Compound	Symmetry	Case	experimental value	Theory	Remark	Result
C₁₅H₉F₅N₂O₃	P1̄, no. 2	-	-	r2SCAN+rVV10 shifted to the HSE06 gap	-	onset of direct absorption at 1 per μm 3.54 eV; theoretical onset above band gap 0.03 eV; onset of direct absorption at 10 per μm 3.75 eV; direct absorption at 589 nm 0.00 per μm; efficiency of an ideal solar cell 0.5 μm thick by direct absorption 1.1 %
F1 O3 Sc1 Te1	Pnna, no. 52	vanadium substituting for Sc, 4d position, fractional coordinates 0.07, 0.25, 0.25	-	r2SCAN with HSE06 band edges	-	zero phonon line (electron capture at charge +1) 2.86 eV; relaxation energy (electron capture at charge +1) 1.23 eV; mean phonon energy (electron capture at charge +1) 74 meV; lower bound on the Huang Rhys factor (electron capture at charge +1) 16.6; emission peak if radiative (electron capture at charge +1) 1.63 eV
Ge3 Nb5	I4/mcm, no. 140	-	-	BEEF-vdW	-	net magnetic moment 0.0 μB/atom
Sr2Si3	Cmcm	-	Sr2Si3 (phase not stated): density = 3.197 g/cm³ (X-ray)	r2SCAN	-	density 3.50 g/cm³; energy above competing phases 22 meV/atom; cohesive energy 3.97 eV/atom; states at Fermi level 0.42 per eV per atom
As2 Ba4 P1	I4̄2d, no. 122	-	-	r2SCAN+rVV10	metallic, and in good metals electrons carry most of the heat	bulk over shear modulus 2.44; longitudinal sound speed 3.30 km/s; transverse sound speed 1.70 km/s; mean sound speed 1.90 km/s; Debye temperature 174 K; minimum lattice thermal conductivity 0.35 W/(m K)
Ce1 La1 Li2 S4	P2/m, no. 10	-	-	r2SCAN	-	energy above hull 52 meV/atom; cohesive energy 4.93 eV/atom; density 3.81 g/cm³
P1 S2 Te1	P1, no. 1	-	-	HISS	-	theoretical smallest direct gap 1.932 eV
Bi1 Ga1 Pt2 Zr2	I4̄2d, no. 122	-	-	r2SCAN	-	hole mass (harmonic mean over directions) 0.452 m_e
strontium diazide (Sr(N₃)₂)	Fddd, no. 70	(011) slab, terminated by N over N, N and Sr	-	r2SCAN	-	surface energy 0.2 J/m2
ordered Ba₀.₈Sr₀.₂O	I4/m, no. 87	-	-	r2SCAN	-	energy above hull 15 meV/atom; cohesive energy 5.20 eV/atom; density 5.82 g/cm³
W2Te3Se	Pm	at 600 K	-	r2SCAN+rVV10	-	median speed (heat carriers along the best direction) 2.1 km/s; median lifetime (heat carriers along the best direction) 11 ps
CuAu-ordered copper indium disulfide	P4̄m2, no. 115	+1% biaxial (001) strain at constant perpendicular cell length	-	BEEF-vdW	-	lowest optical phonon at the zone centre (negative if imaginary) 65.70 cm⁻¹
dicobalt nitride (Co₂N)	Pnnm, no. 58	dilute Cu impurity	-	r2SCAN	it replaces Co	heat of solution at saturation 0.52 eV; change of volume 1.6 Å³ per solute atom
zincblende magnesium selenide	F4̄3m, no. 216	H at an interstitial site (Hᵢ)	-	HSE06	-	transition level above valence band (+1/-1) 2.09 eV; transition level below conduction band (+1/-1) 1.57 eV
C2/m CuAl(10-1) on Fm-3m CaS(100), fit 2	-	-	-	r2SCAN+rVV10	-	shortest distance across 2.31 Å; interface dipole 1.87 eV
MgIn4Sn5	P4/mmm	-	-	r2SCAN	-	elastic constant (C11) 49.0 GPa; elastic constant (C12) 43.3 GPa; elastic constant (C13) 41.0 GPa; elastic constant (C33) 82.8 GPa; elastic constant (C44) 0.6 GPa; elastic constant (C66) 24.8 GPa